DFT results

compound	space group	functional	stiffness matrix element C11 [GPa]	stiffness matrix element C12 [GPa]	stiffness matrix element C13 [GPa]	stiffness matrix element C22 [GPa]	stiffness matrix element C23 [GPa]	stiffness matrix element C33 [GPa]
orthorhombic magnesium manganite	Imma, orthorhombic	r²SCAN+U	287	89.5	120	244	143	222